Calculated properties

formula & space group & method & remark & result & observed \\
\hline
Pd3Fe & #194 & r2SCAN-L & - & net magnetic moment 1.04 μB/atom & Pd3Fe (Cu3Au type, Pm-3m): saturation moment per atom 1.1 μB (atomically ordered, low temperature) \\
Zr8Si & I4/mmm & DFT-r2SCAN & metallic, and in good metals electrons carry most of the heat & bulk over shear modulus 2.71; longitudinal sound speed 4.84 km/s; transverse sound speed 2.41 km/s; mean sound speed 2.70 km/s; Debye temperature 288 K; minimum lattice thermal conductivity 0.69 W/(m K) & - \\
Tl3Mn2ScSe6 & #12 & DFT-r2SCAN & - & nearest neighbours (Mn–Se) 2.63 Å; nearest neighbours (Sc–Se) 2.71 Å; nearest neighbours (Tl–Se) 3.19 Å & - \\
a-B-N-C (39 at.% N and 13 at.% C, balance B, 3.109 g/cc) & - & r2SCAN+rVV10 & a learned potential made the glass; the glass is under strong stress & pressure 12.9 GPa & - \\